Hf1 Sn1 Te2 (P4mm) by optB88-vdW → cell volume V 107.8 Å³, number of atoms in the cell 4
P2 Pd1 (Pa$\bar{3}$) by LDA → cell volume V (12 atoms) 181.6 Å³
β-GaS (P6$_3$/mmc) by PBE+D3(BJ) → cell volume V (8 atoms) 174.1 Å³
Mo2 Se8 Zr1 (P$\bar{3}$m1) by rVV10 → cell volume V (Z = 1) 320.8 Å³
RaPo3 (P4/mbm) by HSE06 → cell volume V 315.9 Å³, number of formula units Z 2, volume per atom 39.49 Å³
Li9CaMg3 (C2/m) by r2SCAN → cell volume V (Z = 2) 606.1 Å³
Cd1 Cu2 S1 Se1 Sn1 Te2 (Cm) by PBEsol → cell volume V (Z = 2) 411.3 Å³, volume per atom 25.71 Å³
Ge1 Nb1 P1 (P4/nmm) by N12 → cell volume V 90.94 Å³, number of atoms in the cell 6
Hf2 Mo1 Si4 W1 (Pmm2) by PBEsol → cell volume V 126.2 Å³, number of formula units Z 1
Fe3 P1 (I$\bar{4}$) by rVV10 → cell volume V (32 atoms) 361.6 Å³
SnPbSi6 (R3m) by PBE → cell volume V (hexagonal axes, 24 atoms) 583.0 Å³, volume per atom 24.29 Å³
B1 Ca1 Pt3 (P4mm) by AM05 → cell volume V 76.77 Å³, number of formula units Z 1, volume per atom 15.35 Å³
Ca1 Ga2 Te4 (Cccm) by PET-OMat-S (machine-learned potential) → cell volume V (Z = 4) 903.6 Å³, volume per atom 32.27 Å³
Ba1 Ca1 Cd1 Ga2 Ge1 O8 (Pc) by r2SCAN → cell volume V 407.1 Å³, number of formula units Z 2
Ga1 Mg1 Rh2 (Fm$\bar{3}$m) by r2SCAN → cell volume V 221.9 Å³, number of atoms in the cell 16
Ag1 Cu1 O8 Sr2 Y2 (Amm2) by PBEsol → cell volume V (28 atoms) 361.9 Å³